Computed values

Nb2Co7 in C2/m, at 10 GPa by PBEsol+DMFT → γ_el 51.075 mJ/(mol K²)
Ba2 Hf1 O6 Rh1 in Fm3̄m, no. 225 by r²SCAN → E_hull 12 meV per atom, atomization energy per atom 6.04 eV per atom, density of states at the Fermi energy 0.41 per eV per atom, bare Sommerfeld coefficient 9.6 mJ/(mol K²), volumetric mass density 7.97 g/cc, formation enthalpy with spin-orbit coupling -2.749 eV per atom